Calculated properties

With SevenNet-l3i5 (machine-learned potential), we obtain for Ga3B2N5 [I-4m2] a unit cell volume of 183.5 Å³ and a number of formula units Z of 2.

With r2SCAN+rVV10, we obtain for lead metastannate [Fd-3m] a unit-cell volume of 1193 Å³ and a number of formula units Z of 16.

Calculations on HgCd2S3 [Cc] with DFT-r2SCAN yield a conventional cell volume of 614.2 Å³, a number of formula units Z of 4 and a volume per atom of 25.59 Å³.

Calculations on LiBiSe2 [P3m1] with r2SCAN+rVV10 yield a volume of the unit cell of 104.5 Å³ and a number of atoms in the cell of 4.

With GFN1-xTB (tight binding), we obtain for W2S3Se [P-3m1] (remark: doubtful: it relaxed to a cell whose proportions differ from the given one's by over 8%) a cell volume V of 209.3 Å³ and a number of atoms in the cell of 12.

With DFT-r2SCAN, we obtain for Ta2NbAu [P42/mmc] a volume of the conventional unit cell of 141.6 Å³ and a number of formula units Z of 2.

Calculations on Ruddlesden-Popper Ba2ZrO4 [I4/mmm] with DFT-r2SCAN yield a cell volume (14 atoms) of 237.2 Å³.

Calculations on Ag2ZnSiSSe3 [Cm] with DFT-r2SCAN yield a unit cell volume of 371.3 Å³ and a number of formula units Z of 2.

Calculations on silver chromium disulfide [C2/m] with DFT-PBE yield a unit cell volume (Z = 4) of 311.7 Å³.

With SG4, we obtain for TiTaW6 [Amm2] a volume of the unit cell of 253.8 Å³, a number of formula units Z of 2 and a volume per atom of 15.86 Å³.

Calculations on Ag2PbRhCl8 [P-1] with r2SCAN+rVV10 yield a unit-cell volume (Z = 1) of 288.5 Å³ and a volume per atom of 24.04 Å³.

With DFT-HSE06, we obtain for Ni4Cd3Al [I4/mmm] a volume of the conventional unit cell (16 atoms) of 225.7 Å³.